PtMnS₄ (space group P2/m) by SCAN+rVV10 -> volume of the conventional unit cell (6 atoms) 113.2 Å³
Ru5Al2In (space group Cmmm) by PBEsol -> conventional cell volume (16 atoms) 227.0 Å³
VAgCl₅ (space group C2/c) by HSE06 -> cell volume 1113 Å³, number of atoms in the cell 28
CoPt2Pd2 (space group I4mm) by HSE06 -> volume of the unit cell 146.3 Å³, number of atoms in the cell 10